{"compound": "PdAu2Bi", "space_group": "Pmmn", "method": "DFT-r2SCAN", "modulus of rigidity (G) [GPa]": 21.0, "elastic modulus (E) [GPa]": 59.1, "negative ratio of transverse to axial strain": 0.41, "ρ_calc [g/cm3]": 14.9, "bulk modulus [GPa]": 103, "universal elastic anisotropy (A_U)": 1.2}
{"compound": "KNa3Al4Se6", "space_group": "C2/m", "method": "r2SCAN+rVV10", "ΔH_f [eV/atom]": -1.1}